Computed values

formula  space group  theory  result
AuCs₃F₆  C2/m  DFT-PBEsol  unit cell volume 458.8 Å³; number of formula units Z 2
MgAg₂GeO₄  Pmn2₁  DFT (r2SCAN)  unit cell volume 219.2 Å³; number of formula units Z 2
PdRb₂Cl₃Br  Amm2  PET-MAD-S 1.6+D3(BJ) (machine-learned potential)  unit cell volume (14 atoms) 451.7 Å³
TiSrN₂  I4̄2d  DFT-PBEsol  unit cell volume (Z = 4) 243.8 Å³
Ni₄PtPdMn₄  P4/m  r2SCAN+rVV10  unit cell volume (Z = 1) 127.3 Å³
VBi₂O₅  Cmc2₁  DFT (r2SCAN)  unit cell volume 468.8 Å³; number of atoms in the cell 32
Pb₃NiPr₅  P6₃/mcm  DFT-PBE  unit cell volume (Z = 2) 554.8 Å³; volume per atom 30.82 Å³
InAlPAs  R3m  PET-OMAD-S (machine-learned potential)  unit cell volume (hexagonal axes) 289.4 Å³; number of formula units Z 3; volume per atom 24.11 Å³
In₉Co₂K  P6/mmm  DFT (r2SCAN)  unit cell volume (Z = 1) 281.4 Å³
CrVMoWC₂  P4mm  DFT (r2SCAN)  unit cell volume 66.22 Å³; number of formula units Z 1; volume per atom 11.04 Å³
Zr3O  P6322  DFT (r2SCAN)  unit cell volume 143.7 Å³; number of atoms in the cell 8; volume per atom 17.96 Å³
USi₃ (uranium trisilicide)  Pm3̄m  hybrid DFT (HSE06)  unit cell volume 63.29 Å³; number of formula units Z 1
Ga₃Rh₂RuSc₃  P6̄2m  DFT-PBEsol  unit cell volume 144.9 Å³; number of formula units Z 1; volume per atom 16.10 Å³
Y3IrCuNiAl3  P-6  DFT-PBEsol  unit cell volume 166.5 Å³; number of atoms in the cell 9
Ni₄PdW  F4̄3m  HSE12  unit cell volume (Z = 4) 278.5 Å³
Hf3MoIr2  Cmmm  DFT-PBEsol  unit cell volume (Z = 2) 205.3 Å³
IrNb₆Ta  Pm3̄  DFT (r2SCAN)  unit cell volume (Z = 1) 141.6 Å³
PtAu5  C2/m  EAM (force field)  unit cell volume 212.1 Å³; number of atoms in the cell 12; volume per atom 17.68 Å³
Sn3Te5Se  R3  DFT (LDA)  unit cell volume (hexagonal axes, 27 atoms) 777.4 Å³; volume per atom 28.79 Å³
LaMnSi2  Cmcm  DFT (r2SCAN)  unit cell volume 314.1 Å³; number of formula units Z 4
CuAg₂  I4/mcm  DFT (r2SCAN)  unit cell volume 189.5 Å³; number of atoms in the cell 12
FeCoMg₃S₅  P1  DFT (r2SCAN)  unit cell volume 211.9 Å³; number of atoms in the cell 10
Pt₂PdMg₅Nd  Amm2  DFT (r2SCAN)  unit cell volume 357.1 Å³; number of formula units Z 2; volume per atom 19.84 Å³
diamond cubic Si  Fd-3m  Tersoff (force field)  unit cell volume 160.3 Å³; number of atoms in the cell 8